DFT results

Task: estimate the PET-MAD-S 1.6 (machine-learned potential) result for ordered CdAs1.5P0.5 [C2, monoclinic].
Answer: modulus of rigidity (Hill average) 21.89 GPa, Hill Young's modulus E_H 55.84 GPa, highest zone-center phonon frequency of the computed cell 348.1 1/cm, mixing energy relative to CdAs2 and CdP2 in the I4122 structure 11.27 meV per atom, Poisson's ratio (Voigt–Reuss–Hill average) 0.276 and polycrystalline longitudinal elastic wave velocity v_l 3.630 km/s

Task: estimate the r²SCAN result for KHg2F5 [Immm].
Answer: modulus of rigidity (Hill average) 18.24 GPa, Hill Young's modulus E_H 49.35 GPa, Poisson's ratio (Voigt–Reuss–Hill average) 0.353, polycrystalline longitudinal elastic wave velocity v_l 3.341 km/s and transverse elastic wave velocity in the polycrystal 1.593 km/s

Q: What does PET-OMat-S (machine-learned potential) give for Pb6Se4S [C2, monoclinic]?
A: The modulus of rigidity (Hill average) is 14.35 GPa, the Hill Young's modulus E_H is 37.44 GPa, the highest zone-center phonon frequency of the computed cell is 169.3 1/cm, the mixing energy relative to Pb6S5 and Pb6Se5 in the C2/m structure is 4.391 meV per atom, the Poisson's ratio (Voigt–Reuss–Hill average) is 0.304 and the polycrystalline longitudinal elastic wave velocity v_l is 2.550 km/s.

Task: estimate the r²SCAN result for BaSrPb4 [P2/m] (1 + 1 superlattice).
Answer: modulus of rigidity (Hill average) 16.97 GPa, Hill Young's modulus E_H 43.52 GPa, Poisson's ratio (Voigt–Reuss–Hill average) 0.282, polycrystalline longitudinal elastic wave velocity v_l 2.647 km/s, transverse elastic wave velocity in the polycrystal 1.458 km/s and Debye temperature derived from elastic moduli 145.8 K

Task: estimate the PET-OMat-S (machine-learned potential) result for FePt5 [Cmmm, orthorhombic].
Answer: modulus of rigidity (Hill average) 72.79 GPa, Hill Young's modulus E_H 191.8 GPa, Poisson's ratio (Voigt–Reuss–Hill average) 0.318, polycrystalline longitudinal elastic wave velocity v_l 3.800 km/s, transverse elastic wave velocity in the polycrystal 1.965 km/s and Debye temperature derived from elastic moduli 264.7 K

Task: estimate the MACE-MPA-0 (machine-learned potential) result for IrWO4 [I4_1md, tetragonal].
Answer: modulus of rigidity (Hill average) 74.14 GPa, Hill Young's modulus E_H 201.1 GPa, c11 395.1 GPa, c12 86.84 GPa, c13 190.8 GPa and c33 391.4 GPa

Task: estimate the r²SCAN result for wurtzite-derived Mg2PN3.
Answer: modulus of rigidity (Hill average) 96.38 GPa, Hill Young's modulus E_H 242.1 GPa, Poisson's ratio (Voigt–Reuss–Hill average) 0.256, polycrystalline longitudinal elastic wave velocity v_l 9.676 km/s, transverse elastic wave velocity in the polycrystal 5.540 km/s and Debye temperature derived from elastic moduli 831.1 K

Task: estimate the PET-MAD-S 1.6 (machine-learned potential) result for ZnCu3Sn3SiP8 [C2].
Answer: modulus of rigidity (Hill average) 27.42 GPa, Hill Young's modulus E_H 73.40 GPa, highest zone-center phonon frequency of the computed cell 403.3 1/cm, mixing energy relative to Zn4Sn3SiP8 and Cu4Sn3SiP8 in the C2 structure 10.80 meV per atom, Poisson's ratio (Voigt–Reuss–Hill average) 0.338 and polycrystalline longitudinal elastic wave velocity v_l 5.004 km/s

Q: What does SG4 give for In2GaAsSb2 [P3m1, trigonal]?
A: The modulus of rigidity (Hill average) is 23.35 GPa, the Hill Young's modulus E_H is 60.56 GPa, the c11 is 83.79 GPa, the c12 is 34.33 GPa, the c13 is 29.44 GPa and the c33 is 92.87 GPa.

Q: What does LDA give for LiSrIrH6 [F-43m, cubic]?
A: The modulus of rigidity (Hill average) is 18.53 GPa, the Hill Young's modulus E_H is 49.38 GPa, the c11 is 87.24 GPa, the c12 is 29.97 GPa and the c44 is 13.75 GPa.

Q: What does PET-MAD-S 1.6 (machine-learned potential) give for Cs2RbAsF6 [Fm-3m, cubic]?
A: The modulus of rigidity (Hill average) is 13.99 GPa, the Hill Young's modulus E_H is 36.92 GPa, the c11 is 73.77 GPa, the c12 is 14.26 GPa, the c44 is 7.98 GPa and the Poisson's ratio (Voigt–Reuss–Hill average) is 0.320.

Q: What does PET-OMAD-S (machine-learned potential) give for Cu3SbS4 [P-43m, cubic]?
A: The modulus of rigidity (Hill average) is 21.16 GPa, the Hill Young's modulus E_H is 58.12 GPa, the c11 is 93.36 GPa, the c12 is 68.18 GPa, the c44 is 29.96 GPa and the Poisson's ratio (Voigt–Reuss–Hill average) is 0.373.

Q: What does PET-OMAD-S (machine-learned potential) give for CaMg2NSb [P4/mmm, tetragonal]?
A: The modulus of rigidity (Hill average) is 58.10 GPa, the Hill Young's modulus E_H is 137.3 GPa, the c11 is 137.2 GPa, the c12 is 60.86 GPa, the c13 is 26.50 GPa and the c33 is 146.2 GPa.

Q: What does PET-OMat-S (machine-learned potential) give for W3Pt [Pm-3n]?
A: The modulus of rigidity (Hill average) is 71.54 GPa, the Hill Young's modulus E_H is 197.9 GPa, the c11 is 533.2 GPa, the c12 is 157.3 GPa, the c44 is 32.42 GPa and the Poisson's ratio (Voigt–Reuss–Hill average) is 0.383.

Task: estimate the PET-OMat-S (machine-learned potential) result for Mg2Cd4Se5S [P1, triclinic].
Answer: modulus of rigidity (Hill average) 15.98 GPa, Hill Young's modulus E_H 42.96 GPa, Poisson's ratio (Voigt–Reuss–Hill average) 0.344, polycrystalline longitudinal elastic wave velocity v_l 3.849 km/s, transverse elastic wave velocity in the polycrystal 1.876 km/s and Debye temperature derived from elastic moduli 206.2 K

Task: estimate the LDA result for LaGeBi2 [P4/mmm].
Answer: modulus of rigidity (Hill average) 28.94 GPa, Hill Young's modulus E_H 75.85 GPa, c11 97.29 GPa, c12 56.08 GPa, c13 51.84 GPa and c33 87.50 GPa

Task: estimate the MACE-MPA-0 (machine-learned potential) result for Zn2SeO [P-4m2, tetragonal].
Answer: modulus of rigidity (Hill average) 28.02 GPa, Hill Young's modulus E_H 75.31 GPa, c11 135.4 GPa, c12 53.50 GPa, c13 66.94 GPa and c33 88.75 GPa

Q: What does PET-OMat-S (machine-learned potential) give for Ga6N5As [P31m, trigonal]?
A: The modulus of rigidity (Hill average) is 84.51 GPa, the Hill Young's modulus E_H is 209.9 GPa, the c11 is 256.0 GPa, the c12 is 85.65 GPa, the c13 is 62.42 GPa and the c33 is 288.4 GPa.

Q: What does PET-OMAD-S (machine-learned potential) give for Mg4AlSn [P4/mmm]?
A: The modulus of rigidity (Hill average) is 20.09 GPa, the Hill Young's modulus E_H is 51.57 GPa, the c11 is 64.52 GPa, the c12 is 25.02 GPa, the c13 is 28.87 GPa and the c33 is 62.33 GPa.

Q: What does MACE-MPA-0 (machine-learned potential) give for ordered GdCoSi2.5Ge0.5 [Amm2, orthorhombic]?
A: The modulus of rigidity (Hill average) is 70.38 GPa, the Hill Young's modulus E_H is 178.1 GPa, the highest zone-center phonon frequency of the computed cell is 408.0 1/cm, the mixing energy relative to GdCoSi3 and GdCoGe3 in the I4mm structure is 7.795 meV per atom, the Poisson's ratio (Voigt–Reuss–Hill average) is 0.265 and the polycrystalline longitudinal elastic wave velocity v_l is 5.789 km/s.

Task: estimate the PET-OMAD-S (machine-learned potential) result for zinc tin trioxide [R32, rhombohedral].
Answer: modulus of rigidity (Hill average) 54.57 GPa, Hill Young's modulus E_H 147.5 GPa, c11 267.4 GPa, c12 146.2 GPa, c13 109.0 GPa and c33 236.2 GPa

Q: What does PET-OMAD-S (machine-learned potential) give for Sr2Cu2Ga [Immm, orthorhombic]?
A: The modulus of rigidity (Hill average) is 16.29 GPa, the Hill Young's modulus E_H is 41.78 GPa, the Poisson's ratio (Voigt–Reuss–Hill average) is 0.283, the polycrystalline longitudinal elastic wave velocity v_l is 3.189 km/s, the transverse elastic wave velocity in the polycrystal is 1.755 km/s and the Debye temperature derived from elastic moduli is 203.7 K.

Task: estimate the PET-OMat-S (machine-learned potential) result for NiTaO4 [I-4m2, tetragonal] (remark: doubtful: it relaxed to a cell whose proportions differ from the given one's by over 8%).
Answer: modulus of rigidity (Hill average) 56.96 GPa, Hill Young's modulus E_H 150.8 GPa, c11 325.3 GPa, c12 84.25 GPa, c13 93.35 GPa and c33 159.0 GPa

Task: estimate the PET-OMat-S (machine-learned potential) result for CaPb4Se5 [I4/m, tetragonal].
Answer: modulus of rigidity (Hill average) 24.97 GPa, Hill Young's modulus E_H 63.50 GPa, c11 98.93 GPa, c12 26.08 GPa, c13 13.70 GPa and c33 112.0 GPa

Task: estimate the PET-MAD-S 1.6 (machine-learned potential) result for Cs2AgRhCl6 [Fm-3m, cubic].
Answer: modulus of rigidity (Hill average) 16.15 GPa, Hill Young's modulus E_H 41.90 GPa, c11 56.56 GPa, c12 23.42 GPa, c44 15.88 GPa and Poisson's ratio (Voigt–Reuss–Hill average) 0.297

Task: estimate the GGA-PBEsol result for AgInGeS4 [I-4, tetragonal].
Answer: modulus of rigidity (Hill average) 14.77 GPa, Hill Young's modulus E_H 38.59 GPa, c11 46.62 GPa, c12 19.42 GPa, c13 30.62 GPa and c33 47.62 GPa

Q: What does PET-OMAD-S (machine-learned potential) give for ScHf2Pt3 [P4/mmm, tetragonal]?
A: The modulus of rigidity (Hill average) is 36.21 GPa, the Hill Young's modulus E_H is 100.4 GPa, the c11 is 167.9 GPa, the c12 is 131.2 GPa, the c13 is 135.2 GPa and the c33 is 187.1 GPa.

Task: estimate the r²SCAN result for caesium hexafluorouranate(V) [R-3, rhombohedral] (remark: doubtful).
Answer: modulus of rigidity (Hill average) 6.78 GPa, Hill Young's modulus E_H 17.52 GPa, c11 33.61 GPa, c12 9.79 GPa, c13 2.72 GPa and c33 30.30 GPa

Q: What does HISS+SOC give for Ba2ZnO2BrCl [Cm]?
A: The modulus of rigidity (Hill average) is 18.05 GPa, the Hill Young's modulus E_H is 46.86 GPa, the highest zone-center phonon frequency of the computed cell is 720.3 1/cm, the mixing energy relative to Ba2ZnO2Cl2 and Ba2ZnO2Br2 in the C2/m structure is 3.999 meV per atom, the Poisson's ratio (Voigt–Reuss–Hill average) is 0.298 and the polycrystalline longitudinal elastic wave velocity v_l is 3.614 km/s.

Task: estimate the PET-OMat-S (machine-learned potential) result for Cu13Co2 [C2/m, monoclinic].
Answer: modulus of rigidity (Hill average) 53.60 GPa, Hill Young's modulus E_H 143.4 GPa, Poisson's ratio (Voigt–Reuss–Hill average) 0.338, polycrystalline longitudinal elastic wave velocity v_l 4.948 km/s, transverse elastic wave velocity in the polycrystal 2.447 km/s and Debye temperature derived from elastic moduli 360.5 K

Q: What does rVV10 give for GeZr4S3Se7 [P3m1]?
A: The modulus of rigidity (Hill average) is 19.85 GPa, the Hill Young's modulus E_H is 50.24 GPa, the c11 is 107.8 GPa, the c12 is 28.76 GPa, the c13 is 12.26 GPa and the c33 is 40.39 GPa.

Q: What does PET-OMat-S (machine-learned potential) give for IrAu5 [C2/m, monoclinic]?
A: The modulus of rigidity (Hill average) is 22.78 GPa, the Hill Young's modulus E_H is 65.16 GPa, the Poisson's ratio (Voigt–Reuss–Hill average) is 0.430, the polycrystalline longitudinal elastic wave velocity v_l is 3.148 km/s, the transverse elastic wave velocity in the polycrystal is 1.100 km/s and the Debye temperature derived from elastic moduli is 143.9 K.